Q: What does r²SCAN give for Zn$_2$MgSrGe$_2$ (P-3m1)?
A: The N(E) within ~0.2 eV of E$_F$ is 0.116 states/eV per atom, the Drude plasma energy ħω_p averaged over directions is 1.760 eV, the ω$_p$ (basal plane) is 2.004 eV, the Drude plasma energy ħω_p along the c axis is 1.121 eV, the ρ$_{0λ}$ averaged over transport directions is 78.92 10⁻¹⁶ Ω m² and the bulk resistivity × MFP, basal plane is 61.48 10⁻¹⁶ Ω m².

Q: What does LDA (VWN) give for Zr$_3$GeAs (Cmcm)?
A: The N(E) within ~0.2 eV of E$_F$ is 0.750 states/eV per atom.

Task: estimate the LDA result for GaAgSc (P-6m2).
Answer: N(E) within ~0.2 eV of E$_F$ 0.719 states/eV per atom, ⟨v$_F$⟩ 4.307 10⁵ m/s, shear modulus (VRH average) 53.98 GPa, Young's modulus (Voigt–Reuss–Hill average) 138.4 GPa, c$_{11}$ 217.7 GPa and c$_{12}$ 88.74 GPa

Task: estimate the GGA-PBEsol result for the (001) surface of HoB12 (Fm-3m) (7.4 Å film) (remark: doubtful).
Answer: N(E) within ~0.2 eV of E$_F$ 0.530 states/eV per atom and DOS spin polarization near E$_F$ -49.34 %

Q: What does HSE give for the (101) surface of CoNi5 (P4/mmm) (9.5 Å film) (remark: doubtful: the cells may be in different spin or electronic states, so their differences needn't come from the stated change)?
A: The N(E) within ~0.2 eV of E$_F$ is 0.269 states/eV per atom, the DOS spin polarization near E$_F$ is -16.16 % and the max. atomic spin moment m$_s$ is 2.199 μB.

Q: What does vdW-DF2 give for Co$_3$NbB$_2$ (P6/mmm)?
A: The N(E) within ~0.2 eV of E$_F$ is 0.544 states/eV per atom.

Q: What does WC give for TaTi$_5$Sb$_2$ (P-4m2)?
A: The N(E) within ~0.2 eV of E$_F$ is 1.557 states/eV per atom.

Q: What does r2SCAN+D3(BJ) give for ZrTaSnS6 (Cm) (-0.5% biaxial strain in the (001) plane)?
A: The N(E) within ~0.2 eV of E$_F$ is 0.242 states/eV per atom, the E$_{strain}$ is 0.343 meV atom⁻¹ and the average in-plane stress (σ$_{xx}$ + σ$_{yy}$)/2 (tensile > 0) is -0.435 GPa.

Q: What does TM give for Ga$_2$Fe$_6$N (P4/mmm) ((001)-plane biaxial strain: +2.4%)?
A: The N(E) within ~0.2 eV of E$_F$ is 0.822 states/eV per atom, the DOS spin polarization near E$_F$ is -16.71 % and the max. atomic spin moment m$_s$ is 2.250 μB.

Q: What does LDA give for dicobalt carbide (Pnnm) (+2.4% axial strain in the [100] direction)?
A: The N(E) within ~0.2 eV of E$_F$ is 1.019 states/eV per atom.

Q: What does MS2 give for RhAg2CuAl4 (P3m1)?
A: The N(E) within ~0.2 eV of E$_F$ is 0.244 states/eV per atom.

Task: estimate the HSE result for CdY4Zn2Al (R-3m).
Answer: N(E) within ~0.2 eV of E$_F$ 0.577 states/eV per atom

Task: estimate the TM result for hexagonal close-packed niobium metal.
Answer: N(E) within ~0.2 eV of E$_F$ 1.373 states/eV per atom, ⟨v$_F$⟩ 4.726 10⁵ m/s and structural energy difference ΔE relative to the bcc phase 308.3 meV atom⁻¹

Task: estimate the GGA-PBEsol result for SrPdIn (P-6m2).
Answer: N(E) within ~0.2 eV of E$_F$ 0.669 states/eV per atom, ⟨v$_F$⟩ 5.487 10⁵ m/s, shear modulus (VRH average) 9.17 GPa, Young's modulus (Voigt–Reuss–Hill average) 25.87 GPa, c$_{11}$ 87.78 GPa and c$_{12}$ 82.97 GPa

Task: estimate the r2SCAN+SOC result for Cu3GeS4 (I-42m).
Answer: N(E) within ~0.2 eV of E$_F$ 0.572 states/eV per atom

Q: What does GGA-PBEsol give for Ag2Cu3Al2 (C2/m) (-3% uniaxial strain along [001], other dimensions held)?
A: The N(E) within ~0.2 eV of E$_F$ is 0.262 states/eV per atom, the E$_{strain}$ is 7.152 meV atom⁻¹ and the uniaxial normal stress (compression negative) is -5.791 GPa.